Simulation summary

Formula	Space group	Case	Functional	Remark	Static permittivity
Gd1 Ni1 O2	#12	-	PBEsol+U	-	11.7
Fe1 S1 Se1	#31	-	DFT-r2SCAN	-	21.2
C3H5NO2SZn	P212121	-	r2SCAN and r2SCAN+rVV10	-	5.5
PbTi2O6	C2/m	-	DFT-r2SCAN	-	33.4
BaBi2ZrO6	R-3	at 3 GPa	DFT-r2SCAN	-	56.6
mullite-type LaMn$_{2}$O$_{5}$	-	-	r2SCAN+U and HSE06	-	14.7
K1 Sc1 Se2	#166	in the KScS$_{2}$ lattice	r2SCAN+D3(BJ)-ATM	-	11.5
In2 O3	#148	under +2.25% shear between [11$\bar{2}$0] and [1$\bar{1}$00]	DFT-PBEsol	doubtful	12.2